At the r2SCAN shifted to the HSE06 gap level, LiSr2CuN2 (P42/mnm) shows a calculated onset above band gap of 0.29 eV, an onset of direct absorption at 10 per μm of 2.52 eV, a direct absorption at 589 nm of 4.2 per μm and an efficiency of an ideal solar cell 0.5 μm thick by direct absorption of 23.3 %. At the r2SCAN+rVV10 shifted to the HSE06 gap level, trigonal BeTe2Zn (P3m1, #156) shows a calculated onset above band gap of 0.45 eV, an onset of direct absorption at 10 per μm of 3.88 eV, a direct absorption at 589 nm of 0.00 per μm and an efficiency of an ideal solar cell 0.5 μm thick by direct absorption of 4.4 %. According to r2SCAN+rVV10 shifted to the HSE06 gap, trigonal PtSSe (P3m1, #156) has a calculated onset above band gap of 0.62 eV, an onset of direct absorption at 10 per μm of 1.66 eV, a direct absorption at 589 nm of 56 per μm and an efficiency of an ideal solar cell 0.5 μm thick by direct absorption of 10.4 %. At the r2SCAN shifted to the HSE06 gap level, orthorhombic CrLaS3 (Pnma, #62) shows a calculated onset above band gap of 0.64 eV, an onset of direct absorption at 10 per μm of 2.15 eV, a direct absorption at 589 nm of 7.2 per μm and an efficiency of an ideal solar cell 0.5 μm thick by direct absorption of 17.2 %.